DFT results

According to r2SCAN + spin-orbit coupling, holes in BiInO4 in P2/c (remark: The undoped crystal's own electrons and holes change the coefficient by 10 μV/K or more up to 10¹⁹ per cm³ at 300 K, up to 10²⁰ at 600 K and up to 10²¹ at 900 K, and the second set's often at heavier doping and lower temperature too. Those values, of which some even have their sign reversed, hang on the gap, and on giving electrons and holes the same relaxation time. r2SCAN usually makes a gap too narrow. HSE06 gives these bands a gap of 1.16 eV) has a Seebeck coefficient at 600 K (doping 1e+18 per cm³) of -168 μV/K, a Seebeck coefficient at 600 K (doping 1e+19 per cm³) of -152 μV/K, a Seebeck coefficient at 600 K (doping 1e+20 per cm³) of 308 μV/K and a Seebeck coefficient at 600 K (doping 1e+21 per cm³) of 259 μV/K. According to HSE06 hybrid DFT, a Ga atom occupying a Si lattice site complexed with a Zr atom occupying a Si lattice site in alpha-quartz silica in P3_221 (remark: the host may rearrange around Ga_Si–Zr_Si(+1)) has a binding energy (positive if they attract) (Fermi level at the valence band's top) of 0.28 eV.